Calculated properties

Task: estimate the r²SCAN+rVV10 result for amorphous Y64Hf36 oxide (remark: a learned potential made the glass).
Answer: mean Born charge (Hf) 4.73 e, mean Born charge (O) -2.45 e and mean Born charge (Y) 3.78 e

Q: What does r²SCAN+rVV10 give for amorphous Sb31Ge11S33Se25 (remark: a learned potential made the glass)?
A: The mean Born charge (Ge) is 2.53 e, the mean Born charge (S) is -2.09 e, the mean Born charge (Sb) is 2.70 e and the mean Born charge (Se) is -1.74 e.

Task: estimate the r²SCAN+rVV10 result for amorphous tantalum aluminum oxide (Al/(Ta+Al) = 0.16) (remark: a learned potential made the glass).
Answer: mean Born charge (Al) 3.34 e, mean Born charge (O) -2.37 e and mean Born charge (Ta) 5.94 e